DFT results

BeZn3SeTe3 [Amm2] by PET-MAD-S 1.6 (machine-learned potential) => volume of the unit cell (16 atoms) 408.7 Å³
CaAl2Ga4 [I4/mmm] by DFT-PBEsol => volume of the unit cell (14 atoms) 259.3 Å³, volume per atom 18.52 Å³
CaReB4 [Cmmm] by DFT-r2SCAN => volume of the unit cell (Z = 4) 247.7 Å³
MnPt5Ga4 [P4/mmm] by DFT-PBEsol => volume of the unit cell 146.4 Å³, number of atoms in the cell 10
PbBr4 [P-43m] by PET-OMat-S+D3(BJ) (machine-learned potential) => volume of the unit cell (Z = 1) 178.8 Å³
MgTeO3 [Pnma] by DFT-PBE => volume of the unit cell 249.4 Å³, number of atoms in the cell 20, volume per atom 12.47 Å³
Al16Hf7PO39N [P1] by r²SCAN0 => volume of the unit cell 695.0 Å³, number of formula units Z 1, volume per atom 10.86 Å³
L12 LaSn3 by AM05 => volume of the unit cell 108.0 Å³, number of atoms in the cell 4
Mg2CdSe2S [Cmc2_1] by DFT (LDA) => volume of the unit cell (24 atoms) 604.5 Å³
4H-ZnS by DFT-PBE => volume of the unit cell 161.1 Å³, number of atoms in the cell 8
AuOH [Fddd] by MACE-MPA-0 (machine-learned potential) => volume of the unit cell 552.6 Å³, number of atoms in the cell 48
CaAl2O4 [P2_1/m] by rigid-ion Morse (force field) => volume of the unit cell 143.5 Å³, number of atoms in the cell 14
MgCd2S2Te [Imm2] by DFT-r2SCAN => volume of the unit cell 330.9 Å³, number of atoms in the cell 12
NaLiHfWO6 [R3] by DFT-PBE => volume of the unit cell (hexagonal axes, Z = 3) 355.3 Å³
arsenopyrite-type RhP2 by DFT (LDA) => volume of the unit cell (12 atoms) 175.7 Å³, volume per atom 14.64 Å³
NaAg2Be4Al3O10 [R-3m] by DFT-r2SCAN => volume of the unit cell (hexagonal axes) 538.2 Å³, number of formula units Z 3
Mo3Co3Ru2 [Pmm2] by DFT-r2SCAN (remark: doubtful) => volume of the unit cell (8 atoms) 109.3 Å³, volume per atom 13.66 Å³
BeCdPb2As4 [I-42m] by DFT-r2SCAN => volume of the unit cell (Z = 2) 423.5 Å³
AgCuCdSiS4 [I-4] by DFT-r2SCAN => volume of the unit cell 328.3 Å³, number of formula units Z 2
CuAsS [Pbcn] by PET-OMat-S (machine-learned potential) => volume of the unit cell (Z = 24) 1418 Å³, volume per atom 19.70 Å³
Mn3RhAl4 [Im-3m] by DFT-r2SCAN => volume of the unit cell 220.2 Å³, number of atoms in the cell 16
SrPbH6 [R-3] by DFT (LDA) (remark: doubtful) => volume of the unit cell (hexagonal axes, Z = 3) 269.6 Å³
MgCdSe2 [P4/mmm] by WC => volume of the unit cell 86.33 Å³, number of formula units Z 1
CdZn3S4 [Amm2] by DFT-r2SCAN => volume of the unit cell 335.2 Å³, number of formula units Z 2